* LaCoIrGe2 (space group I-4m2): DFT (r2SCAN) Co-site μ_spin magnitude (incl. SOC) 1.27 μ_B